formula  space group  theory  result  measured
AgHgS  C2/m, No. 12  r2SCAN+rVV10  E above hull 24 meV/atom; cohesion energy 2.47 eV/atom; mass density 8.18 g/cm^3; ΔEf with SOC -0.140 eV/atom  -
MgNb2O6  C2/m  r²SCAN  E above hull 73 meV/atom; cohesion energy 6.43 eV/atom; mass density 4.56 g/cm^3  MgNb2O6 (columbite, Pbcn): density = 5.04 g/cm³
Na2NbPN4  I-4, No. 82  r²SCAN  E above hull 37 meV/atom; cohesion energy 4.75 eV/atom; mass density 3.47 g/cm^3  -
MnV5(PO4)6  P1, No. 1  r2SCAN+U  E above hull 65 meV/atom; mass density 3.39 g/cm^3  -
Y2BiSbO8  Cmmm, No. 65  r²SCAN  E above hull 83 meV/atom; cohesion energy 5.32 eV/atom; mass density 6.37 g/cm^3; ΔEf with SOC -2.296 eV/atom  -
CmBr4  P-1  r2SCAN+rVV10  E above hull 26 meV/atom; cohesion energy 3.63 eV/atom; mass density 5.76 g/cm^3; net magnetic moment 0.00 μB per formula unit; ΔEf with SOC -1.600 eV/atom  -
GaPu3S6  Cmc2_1, No. 36  r²SCAN  E above hull 0.0 meV/atom; cohesion energy 4.87 eV/atom; mass density 6.80 g/cm^3; ΔEf with SOC -1.812 eV/atom  -
CaPdTeO6  P-31c  r²SCAN  E above hull 0.0 meV/atom; cohesion energy 4.35 eV/atom; mass density 5.28 g/cm^3; ΔEf with SOC -1.513 eV/atom  -
KCaAlF6  Imma, No. 74  r²SCAN  E above hull 27 meV/atom; cohesion energy 5.13 eV/atom; mass density 2.87 g/cm^3  -
Ca3IrO6  R-3, No. 148  r²SCAN  E above hull 0.0 meV/atom; cohesion energy 5.41 eV/atom; mass density 4.91 g/cm^3; ΔEf with SOC -2.373 eV/atom  -
Li2Mn(CO3)(PO4)  P2_1/m, No. 11  r2SCAN+U  E above hull 28 meV/atom; mass density 2.79 g/cm^3  -
GaRhCl6  C2  r2SCAN+rVV10  E above hull 0.0 meV/atom; cohesion energy 3.26 eV/atom; mass density 3.58 g/cm^3  -
KSr2NpO5  Immm, No. 71  r²SCAN  E above hull 50 meV/atom; cohesion energy 5.54 eV/atom; mass density 5.53 g/cm^3; ΔEf with SOC -2.991 eV/atom  -
In(TeO3)Br  P2_1/c, No. 14  r2SCAN+rVV10  E above hull 0.0 meV/atom; cohesion energy 3.89 eV/atom; mass density 5.95 g/cm^3; ΔEf with SOC -1.348 eV/atom  -
Ba3Se2S  Immm, No. 71  r2SCAN+rVV10  E above hull 6 meV/atom; cohesion energy 4.93 eV/atom; mass density 4.77 g/cm^3  -
Fr2NaCeF6  Fm-3m, No. 225  r2SCAN+U  E above hull 0.0 meV/atom; mass density 5.96 g/cm^3  -